[LAK] SnGe in Fmmm: volume of the unit cell = 404.4 Å³, number of formula units Z = 8